compound	space group	system	theory	result
AsLaSSr	R3m	+1.8% shear strain between [11-20] and [0001]	r²SCAN	lowest optical-branch frequency at the BZ center (negative for an imaginary mode) 92.97 cm^-1; orientationally averaged electronic relative permittivity εr,∞ 7.526; n∞ (orientational average) 2.743
delta-B2H8Mg	-	hole carriers	HSE06 + SOC	Seebeck coefficient S at T = 300 K and doping concentration 1e+18 cm⁻³ 739 μV K⁻¹; Seebeck coefficient S at T = 300 K and doping concentration 1e+19 cm⁻³ 542 μV K⁻¹; Seebeck coefficient S at T = 300 K and doping concentration 1e+20 cm⁻³ 351 μV K⁻¹; Seebeck coefficient S at T = 300 K and doping concentration 1e+21 cm⁻³ 186 μV K⁻¹